First-principles data

Within DFT (r2SCAN), Sr2MnSO6 (space group Fm-3m, No. 225) (remark: not the ground state) is found to have a unit cell volume of 444.2 Å³ and a number of atoms in the cell of 40. Within DFT (r2SCAN), K2Ta4O11 (space group R-3c) is found to have a unit cell volume (hexagonal axes, Z = 6) of 1264 Å³. Within DFT (r2SCAN), SrCoSb2S5 (space group P2_1, No. 4) is found to have a unit cell volume of 455.8 Å³ and a number of atoms in the cell of 18. BaAgInSn2 (space group I4mm, No. 107) was studied in DFT (r2SCAN), where its unit cell volume equals 287.3 Å³, its number of atoms in the cell equals 10 and its volume per atom equals 28.73 Å³. K2HfS3 (space group Fddd, No. 70) was studied in DFT (r2SCAN), where its unit cell volume equals 2364 Å³ and its number of formula units Z equals 16. Within SevenNet-l3i5 (machine-learned potential), In3Ga2P2Sb3 (space group R3m, No. 160) is found to have a unit cell volume (hexagonal axes) of 891.5 Å³ and a number of formula units Z of 3. VAs (space group I4_1md, No. 109) was studied in r²SCAN+rVV10, where its unit cell volume (Z = 4) equals 119.0 Å³. C6H3I3 (space group P212121) was studied in r²SCAN+rVV10, where its unit cell volume equals 878.4 Å³ and its number of atoms in the cell equals 48. galena (PbS) (space group Fm-3m) was studied in DFT (r2SCAN), where its unit cell volume equals 213.3 Å³ and its number of atoms in the cell equals 8. Sc4Au4CuAg3 (space group I4mm, No. 107) was studied in DFT (PBEsol), where its unit cell volume (24 atoms) equals 419.9 Å³. Within DFT (r2SCAN), Ba2Au6SiBi (space group R-3m) is found to have a unit cell volume (hexagonal axes) of 1531 Å³ and a number of atoms in the cell of 60. Au2HgSiSTe2Se (space group Cm, No. 8) was studied in DFT (r2SCAN), where its unit cell volume equals 440.8 Å³ and its number of formula units Z equals 2. Within HISS, monoclinic wolframite-type CuWO4 (remark: not the ground state) is found to have a unit cell volume (12 atoms) of 129.7 Å³. Fe5Ni6Ge (space group Immm, No. 71) was studied in DFT (r2SCAN), where its unit cell volume (24 atoms) equals 271.6 Å³. Within MACE-MPA-0 (machine-learned potential), CoNiGeSi (space group Pm) is found to have a unit cell volume (8 atoms) of 101.2 Å³. Within DFT (r2SCAN), HoNiSb2 (space group P4/nmm, No. 129) is found to have a unit cell volume (Z = 2) of 175.4 Å³ and a volume per atom of 21.93 Å³. Within DFT (r2SCAN), In5As3S3 (space group Pmm2, No. 25) is found to have a unit cell volume (11 atoms) of 314.9 Å³. PtSn4 (space group Ccce) was studied in DFT (PBEsol), where its unit cell volume (Z = 4) equals 469.6 Å³. Within SCAN+rVV10, Ce3ZnN (space group P4/mmm) is found to have a unit cell volume of 103.3 Å³ and a number of atoms in the cell of 5. Within DFT (r2SCAN), B19 TiPt (space group Pmma) is found to have a unit cell volume of 61.81 Å³ and a number of formula units Z of 2. Ca2ZnO3 (space group P-3m1) was studied in hybrid DFT (HSE06), where its unit cell volume (6 atoms) equals 74.23 Å³ and its volume per atom equals 12.37 Å³. Within PET-OMat-S (machine-learned potential), TaRh4 (space group I4/mmm, No. 139) is found to have a unit cell volume of 148.4 Å³ and a number of atoms in the cell of 10. Rb2PdC2 (space group P-3m1, No. 164) was studied in DFT (PBE), where its unit cell volume (Z = 1) equals 138.2 Å³. Within DFT (r2SCAN), Sc3Ti5N8 (space group R-3m, No. 166) is found to have a unit cell volume (hexagonal axes) of 483.8 Å³ and a number of formula units Z of 3. SnO2 (space group P4_2/nmc, No. 137) was studied in r²SCAN+D3(BJ), where its unit cell volume (Z = 2) equals 67.69 Å³. Within r²SCAN+rVV10, Ba3CaSe4 (space group P4/mmm, No. 123) is found to have a unit cell volume of 270.7 Å³ and a number of formula units Z of 1. PHSF2 (space group P2_1/c, No. 14) was studied in r²SCAN+rVV10, where its unit cell volume equals 315.6 Å³ and its number of atoms in the cell equals 20. KMnTe2 (space group I-4m2, No. 119) was studied in hybrid DFT (HSE06), where its unit cell volume equals 278.6 Å³, its number of atoms in the cell equals 8 and its volume per atom equals 34.82 Å³. B11 TiAg (space group P4/nmm, No. 129) was studied in HSE06+D3, where its unit cell volume (4 atoms) equals 64.64 Å³ and its volume per atom equals 16.16 Å³. Within PET-OMat-S (machine-learned potential), Co3NiS6 (space group R-3) is found to have a unit cell volume (hexagonal axes, 30 atoms) of 445.7 Å³. CaRe2O7 (space group Cmc2_1, No. 36) was studied in DFT (r2SCAN), where its unit cell volume equals 495.2 Å³ and its number of formula units Z equals 4. Within DFT (PBEsol), delafossite AgGaO2 (space group R-3m, No. 166) is found to have a unit cell volume (hexagonal axes) of 142.9 Å³ and a number of atoms in the cell of 12.